Formula; Symmetry; Theory; Remark; Result
Ru-Co compound RuCo5; P2/m, #10; PET-OMat-S (machine-learned potential); -; conventional cell volume (6 atoms) 68.62 Å³
FeNaB2O5; P-1, #2; r²SCAN; -; conventional cell volume (Z = 4) 371.2 Å³
Ni-Ag compound NiAg; P4/mmm, #123; PET-OMat-S (machine-learned potential); -; "conventional cell volume (2 atoms) 28.23 Å³; volume per atom 14.11 Å³"
LaZn; Pm-3m; PBEsol; -; "conventional cell volume 50.24 Å³; number of atoms in the cell 2"
Pt2HfScGeAs; P21/m, #11; r2SCAN+D4; -; conventional cell volume (Z = 2) 201.5 Å³
PmTeCl; P4/nmm, #129; r2SCAN+rVV10; -; "conventional cell volume 159.5 Å³; number of atoms in the cell 6; volume per atom 26.58 Å³"
Ti-Mn-Ga compound Ti2MnGa5; P4/mmm, #123; PBEsol; -; "conventional cell volume (Z = 1) 114.6 Å³; volume per atom 14.32 Å³"
Ta-Co compound TaCo; Pm-3m, #221; r²SCAN; not the ground state; "conventional cell volume (2 atoms) 29.00 Å³; volume per atom 14.50 Å³"